Computed values

tetragonal SrAl2ZrO6 (P4/mmm) by PET-MAD-S 1.6+D3(BJ) (machine-learned potential) -> cell volume 99.47 Å³, number of atoms in the cell 10
rhombohedral Pb2SSe (R-3m) by PBE -> unit-cell volume (hexagonal axes) 342.4 Å³, number of formula units Z 3
Cu3Au-type MnPt3 by LDA -> conventional cell volume (4 atoms) 56.55 Å³
monoclinic La2CuTiO6 (P2_1/m) by HSE06 -> conventional cell volume 491.6 Å³, number of formula units Z 4, volume per atom 12.29 Å³
trigonal K3NaP2O6F2 (P-3m1) by r²SCAN -> volume of the conventional unit cell (14 atoms) 209.0 Å³, volume per atom 14.93 Å³
tetragonal LaRu2Al2 (I4/mmm) by r²SCAN -> unit cell volume (Z = 2) 191.3 Å³
tetragonal GdRe2Si2 (I4/mmm) by r²SCAN -> unit cell volume (Z = 2) 172.0 Å³, volume per atom 17.20 Å³
Cr6CoRh5 (Immm) by r²SCAN -> unit cell volume (Z = 2) 320.2 Å³
Sr4CaTe5 (I4/mmm) by HSE06 -> volume of the unit cell 731.1 Å³, number of formula units Z 2, volume per atom 36.56 Å³
TaW2Mo2C5 (P3m1) by r²SCAN -> cell volume (Z = 1) 105.8 Å³, volume per atom 10.58 Å³
cubic Na3Mg2Mo3O8 (I2_13) by r2SCAN+U -> unit cell volume 702.7 Å³, number of formula units Z 4
cubic HfCo2In (Fm-3m) by r²SCAN -> unit cell volume (Z = 4) 239.8 Å³, volume per atom 14.98 Å³